Simulation summary

[r2SCAN+rVV10] C7H6Cl2N2S in P-1: elastic stiffness C44 = 6.1 GPa, elastic stiffness C55 = 16.8 GPa, elastic stiffness C66 = 7.7 GPa, elastic stiffness C14 = -0.7 GPa, elastic stiffness C15 = -8.3 GPa, elastic stiffness C16 = 3.5 GPa
[r²SCAN] Ag3CuF6 in P21/c: elastic stiffness C44 = 13.5 GPa, elastic stiffness C55 = 10.3 GPa, elastic stiffness C66 = 14.6 GPa, elastic stiffness C15 = 1.3 GPa, elastic stiffness C25 = -2.1 GPa, elastic stiffness C35 = 10.8 GPa
[r²SCAN] ZnIn4Ga3 in C2/m (remark: elastically unstable): elastic stiffness C46 = -4.2 GPa
[r²SCAN] V5Mo4 in I4/mmm: elastic stiffness C11 = 372 GPa, elastic stiffness C12 = 157 GPa, elastic stiffness C13 = 153 GPa, elastic stiffness C33 = 384 GPa, elastic stiffness C44 = 35.2 GPa, elastic stiffness C66 = 27.4 GPa
[r2SCAN+rVV10] TaNbSe in P4/nmm: elastic stiffness C11 = 260 GPa, elastic stiffness C12 = 110 GPa, elastic stiffness C13 = 33.8 GPa, elastic stiffness C33 = 73.4 GPa, elastic stiffness C44 = 30.0 GPa, elastic stiffness C66 = 115 GPa
[r²SCAN] Mg3Au4Zn2 in C2/m: elastic stiffness C11 = 105 GPa, elastic stiffness C12 = 102 GPa, elastic stiffness C13 = 59.6 GPa, elastic stiffness C22 = 122 GPa, elastic stiffness C23 = 81.3 GPa, elastic stiffness C33 = 137 GPa
[r²SCAN] Ni6GeAs in P4/mmm: elastic stiffness C11 = 305 GPa, elastic stiffness C12 = 163 GPa, elastic stiffness C13 = 161 GPa, elastic stiffness C33 = 305 GPa, elastic stiffness C44 = 96.8 GPa, elastic stiffness C66 = 99.1 GPa
[r²SCAN] SrCaZnF6 in P-31c: elastic stiffness C11 = 106 GPa, elastic stiffness C12 = 60.1 GPa, elastic stiffness C13 = 54.5 GPa, elastic stiffness C33 = 65.3 GPa, elastic stiffness C44 = 37.7 GPa, elastic stiffness C15 = 8.8 GPa
[r2SCAN+U] BaDyFe4O7 in P21: elastic stiffness C44 = 44.0 GPa, elastic stiffness C55 = 34.0 GPa, elastic stiffness C66 = 45.8 GPa, elastic stiffness C15 = -7.2 GPa, elastic stiffness C25 = -1.5 GPa, elastic stiffness C35 = 2.7 GPa
[r²SCAN] Zn2Pt3O8 in C2/m (remark: elastically unstable): elastic stiffness C11 = 154 GPa, elastic stiffness C12 = 83.2 GPa, elastic stiffness C13 = 135 GPa, elastic stiffness C22 = 299 GPa, elastic stiffness C23 = 119 GPa, elastic stiffness C33 = 310 GPa
[r²SCAN] SrPd2AsP in I4/mmm: elastic stiffness C11 = 138 GPa, elastic stiffness C12 = 76.0 GPa, elastic stiffness C13 = 69.2 GPa, elastic stiffness C33 = 166 GPa, elastic stiffness C44 = 39.7 GPa, elastic stiffness C66 = 28.5 GPa
[r²SCAN] CaGa2P2 in R-3m: elastic stiffness C11 = 153 GPa, elastic stiffness C12 = 31.8 GPa, elastic stiffness C13 = 34.9 GPa, elastic stiffness C33 = 132 GPa, elastic stiffness C44 = 50.7 GPa, elastic stiffness C14 = 17.4 GPa
[r2SCAN+rVV10 and r2SCAN] CsTbSiS4 in P212121: elastic stiffness C44 = 12.0 GPa, elastic stiffness C55 = 7.4 GPa, elastic stiffness C66 = 16.9 GPa
[r2SCAN+rVV10] Cd3Te2Se in Cc: elastic stiffness C46 = -5.8 GPa
[r²SCAN] SmRu2B2 in Fddd: elastic stiffness C11 = 253 GPa, elastic stiffness C12 = 152 GPa, elastic stiffness C13 = 172 GPa, elastic stiffness C22 = 328 GPa, elastic stiffness C23 = 105 GPa, elastic stiffness C33 = 261 GPa
[r²SCAN] TaNi2Al5 in I4/mmm: elastic stiffness C11 = 281 GPa, elastic stiffness C12 = 73.0 GPa, elastic stiffness C13 = 108 GPa, elastic stiffness C33 = 245 GPa, elastic stiffness C44 = 116 GPa, elastic stiffness C66 = 89.3 GPa
[r2SCAN+rVV10] ordered SrTe0.2Se0.8 in I4/m: elastic stiffness C11 = 96.5 GPa, elastic stiffness C12 = 23.0 GPa, elastic stiffness C13 = 13.7 GPa, elastic stiffness C33 = 104 GPa, elastic stiffness C44 = 21.0 GPa, elastic stiffness C66 = 30.2 GPa
[r²SCAN] FeAuO in Cm: elastic stiffness C11 = 73.0 GPa, elastic stiffness C12 = 31.7 GPa, elastic stiffness C13 = 36.8 GPa, elastic stiffness C23 = 60.7 GPa, elastic stiffness C33 = 119 GPa
[r²SCAN] Ni2Sn in P63/mmc: elastic stiffness C11 = 255 GPa, elastic stiffness C12 = 187 GPa, elastic stiffness C13 = 77.5 GPa, elastic stiffness C33 = 302 GPa, elastic stiffness C44 = 30.0 GPa
[r2SCAN+rVV10] C16H20CuN14 in P-1: elastic stiffness C45 = 0.5 GPa, elastic stiffness C46 = -0.7 GPa, elastic stiffness C56 = -2.3 GPa
[r2SCAN+U] Cu2NiO2 in C2/c: elastic stiffness C11 = 98.8 GPa, elastic stiffness C12 = 55.1 GPa, elastic stiffness C13 = 103 GPa, elastic stiffness C22 = 87.1 GPa, elastic stiffness C23 = 105 GPa, elastic stiffness C33 = 242 GPa
[r²SCAN] YSc2Ga9 in P4/mmm: elastic stiffness C11 = 140 GPa, elastic stiffness C12 = 48.3 GPa, elastic stiffness C13 = 49.0 GPa, elastic stiffness C33 = 139 GPa, elastic stiffness C44 = 39.3 GPa, elastic stiffness C66 = 38.0 GPa
[r²SCAN] Sc2TaB6 in P6/mmm: elastic stiffness C11 = 600 GPa, elastic stiffness C12 = 50.4 GPa, elastic stiffness C13 = 99.0 GPa, elastic stiffness C33 = 447 GPa, elastic stiffness C44 = 248 GPa
[r²SCAN] Hf2Ti3In3 in Immm: elastic stiffness C11 = 137 GPa, elastic stiffness C12 = 87.3 GPa, elastic stiffness C13 = 72.2 GPa, elastic stiffness C22 = 140 GPa, elastic stiffness C23 = 79.7 GPa, elastic stiffness C33 = 165 GPa
[r²SCAN] BaSrSi in Pnma: elastic stiffness C11 = 45.0 GPa, elastic stiffness C12 = 15.2 GPa, elastic stiffness C13 = 21.6 GPa, elastic stiffness C22 = 52.7 GPa, elastic stiffness C23 = 21.3 GPa, elastic stiffness C33 = 49.3 GPa
[r²SCAN] NbFe6P4 in P-6m2: elastic stiffness C11 = 288 GPa, elastic stiffness C12 = 83.3 GPa, elastic stiffness C13 = 104 GPa, elastic stiffness C33 = 314 GPa, elastic stiffness C44 = 103 GPa
[r2SCAN+U] Ba3Fe2IrO9 in P63mc: elastic stiffness C11 = 223 GPa, elastic stiffness C12 = 86.4 GPa, elastic stiffness C13 = 68.9 GPa, elastic stiffness C33 = 242 GPa, elastic stiffness C44 = 47.3 GPa
[r2SCAN+rVV10 and HSE06] MnGaAlSe4 in I-4: elastic stiffness C11 = 59.6 GPa, elastic stiffness C12 = 28.0 GPa, elastic stiffness C13 = 35.6 GPa, elastic stiffness C33 = 60.1 GPa, elastic stiffness C44 = 33.1 GPa, elastic stiffness C66 = 27.2 GPa
[r²SCAN] MgCuAl in Imma: elastic stiffness C44 = 73.1 GPa, elastic stiffness C55 = 72.0 GPa, elastic stiffness C66 = 46.6 GPa
[r²SCAN] CaLaCuAl7 in P4mm: elastic stiffness C11 = 119 GPa, elastic stiffness C12 = 41.1 GPa, elastic stiffness C13 = 55.0 GPa, elastic stiffness C33 = 121 GPa, elastic stiffness C44 = 50.4 GPa, elastic stiffness C66 = 48.2 GPa
[r2SCAN+rVV10] C15H13N3 in P-1: elastic stiffness C45 = 1.6 GPa, elastic stiffness C46 = 1.6 GPa, elastic stiffness C56 = 0.2 GPa
[r2SCAN+rVV10] C4H2N5NaO in P21/c: elastic stiffness C44 = 6.6 GPa, elastic stiffness C55 = 5.2 GPa, elastic stiffness C66 = 5.0 GPa, elastic stiffness C15 = -0.3 GPa, elastic stiffness C25 = 1.2 GPa, elastic stiffness C35 = -11.4 GPa